Calculations on ZrTiAl2 (P4/mmm) with DFT-r2SCAN yield a unit-cell volume (4 atoms) of 70.74 Å³.
Calculations on SiB2O5 (R32) with r²SCAN+rVV10 yield a volume of the conventional unit cell (hexagonal axes, Z = 9) of 1037 Å³.
With DFT-r2SCAN, we obtain for VRhGa2 (P4/mmm) a cell volume (Z = 1) of 56.48 Å³.
Calculations on Ga3AlN3As (Cm) with DFT (LDA) yield a unit-cell volume (Z = 2) of 211.8 Å³.
With r²SCAN+rVV10, we obtain for CuPd5Te8 (F-43m) a volume of the conventional unit cell of 1390 Å³ and a number of formula units Z of 4.
Calculations on Nd3Y4Pt3 (P6_3mc) with DFT-r2SCAN yield a unit cell volume of 561.0 Å³ and a number of formula units Z of 2.
With DFT-PBEsol, we obtain for Ag2NiSn (Fm-3m) a volume of the unit cell of 261.7 Å³, a number of formula units Z of 4 and a volume per atom of 16.36 Å³.
Calculations on SnPbSe2 (P4/mmm) with PET-OMAD-S (machine-learned potential) yield a unit cell volume (Z = 1) of 109.7 Å³.
With PBEsol+D3(BJ), we obtain for B4As3N (P-43m) a unit-cell volume of 89.35 Å³, a number of formula units Z of 1 and a volume per atom of 11.17 Å³.
Calculations on SrCaZn2Sn2 (C2/m) with DFT-PBEsol yield a unit cell volume of 301.6 Å³ and a number of atoms in the cell of 12.
With MACE-MPA-0+D3(BJ) (machine-learned potential), we obtain for C3H5NS2 (P-1) a unit cell volume (Z = 2) of 252.0 Å³.
With DFT-PBEsol, we obtain for Ti5Mo (Amm2) a cell volume V (Z = 2) of 194.5 Å³.
With DFT-HSE06, we obtain for Ag2CuAsSe4 (I-42m) a cell volume V (16 atoms) of 395.8 Å³.
Calculations on Zr2MoO6 (C2/m) with DFT-PBEsol yield a unit cell volume (18 atoms) of 200.3 Å³ and a volume per atom of 11.13 Å³.
With PET-OMat-S (machine-learned potential), we obtain for Nb6RhGa (Pm-3) a volume of the conventional unit cell of 139.4 Å³ and a number of formula units Z of 1.
Calculations on BiAlO3 (Cm) with r²SCAN+rVV10 yield a unit cell volume (Z = 2) of 116.8 Å³ and a volume per atom of 11.68 Å³.
Calculations on Ca5Sn3Br (C2/m) with DFT-r2SCAN yield a unit cell volume (Z = 4) of 1073 Å³.
With DFT (LDA), we obtain for NaBiSe2 (R-3m) a unit cell volume (hexagonal axes, Z = 3) of 307.1 Å³.
Calculations on MgGe2SnSe4 (Cmmm) with DFT-PBEsol yield a unit-cell volume of 360.7 Å³ and a number of formula units Z of 2.
Calculations on HgMgSeTe (Pmm2) with DFT-PBE yield a cell volume V of 128.0 Å³, a number of atoms in the cell of 4 and a volume per atom of 32.00 Å³.
With DFT-PBEsol, we obtain for PbZrTi2O7 (P2_1/m) a unit-cell volume (Z = 2) of 282.8 Å³.
Calculations on KZr2Te3 (P-6m2) with DFT-r2SCAN yield a volume of the unit cell (6 atoms) of 175.3 Å³ and a volume per atom of 29.21 Å³.
With MACE-MPA-0 (machine-learned potential), we obtain for rhombohedral perovskite cesium germanium iodide a unit cell volume (hexagonal axes, Z = 3) of 691.1 Å³.
Calculations on cadmium sulfide (R3m) with DFT-r2SCAN yield a unit cell volume (hexagonal axes) of 609.4 Å³, a number of formula units Z of 12 and a volume per atom of 25.39 Å³.
Calculations on NaLa2TaO6 (P2_1/c) with DFT-HSE06 yield a volume of the conventional unit cell (Z = 2) of 278.3 Å³.
With DFT-r2SCAN, we obtain for rocksalt germanium selenide (Fm-3m) a unit cell volume (8 atoms) of 177.4 Å³ and a volume per atom of 22.18 Å³.
Calculations on KAgIn2Se2 (P-3m1) with SevenNet-0 (machine-learned potential) yield a cell volume V of 163.9 Å³ and a number of formula units Z of 1.
With DFT-PBEsol, we obtain for CaB2GeO6 (R-3) a unit-cell volume (hexagonal axes, 30 atoms) of 300.7 Å³ and a volume per atom of 10.02 Å³.
Calculations on Cu4In4SeS7 (Imm2) with DFT-PBEsol yield a cell volume (32 atoms) of 677.9 Å³ and a volume per atom of 21.18 Å³.
With DFT-r2SCAN, we obtain for Mg3Pd2AuH3 (P-4m2) a cell volume V of 111.5 Å³ and a number of atoms in the cell of 9.
With DFT-r2SCAN, we obtain for W3Ga (Pmma) a volume of the conventional unit cell of 123.6 Å³, a number of formula units Z of 2 and a volume per atom of 15.45 Å³.
Calculations on BiPS4 (Ibca) with DFT-r2SCAN yield a cell volume of 2376 Å³ and a number of formula units Z of 16.